Computed values

## SnGe3 (tin germanide) [P3m1], +3% shear, axes [1-100] and [11-20]
GFN1-xTB (tight binding) results
remark: without LO-TO splitting
highest zone-center phonon: 242 cm-1

## Bi2Si3O6(BO3)2 [I213]
r2SCAN results
remark: without LO-TO splitting
highest zone-center phonon: 1376 cm-1

## WSSe, 2D sheet, in-plane εxx = εyy = +0.75%
CHGNet 0.3.0 (machine-learned potential) results
remark: without LO-TO splitting
highest zone-center phonon: 367 cm-1

## fluorite-type lanthanum dihydride
SevenNet-0 (machine-learned potential) results
remark: without LO-TO splitting
highest zone-center phonon: 656 cm-1

## MgPbSnSe3 (magnesium lead tin selenide) [P3m1]
PET-OMAD-S (machine-learned potential) results
remark: without LO-TO splitting
highest zone-center phonon: 227 cm-1

## AlBNAs [R3m], at 6 GPa
PBEsol results
remark: without LO-TO splitting
highest zone-center phonon: 900 cm-1

## Ge2P2S6 [P21/c]
r2SCAN+D4 results
remark: without LO-TO splitting
highest zone-center phonon: 603 cm-1

## intermetallic TaTiMo [P3m1]
PBEsol results
remark: without LO-TO splitting
highest zone-center phonon: 216 cm-1

## FeAsSe [P21/c]
r2SCAN results
remark: without LO-TO splitting
highest zone-center phonon: 346 cm-1

## CsCl-type cobalt monoaluminide, +2.25% [110] uniaxial strain, lateral dimensions fixed
PBEsol results
remark: without LO-TO splitting
highest zone-center phonon: 343 cm-1

## NiAs-type SnCu, at 2 GPa
PBEsol results
remark: without LO-TO splitting
highest zone-center phonon: 248 cm-1

## double perovskite La2MgGeO6
r2SCAN results
remark: without LO-TO splitting
highest zone-center phonon: 725 cm-1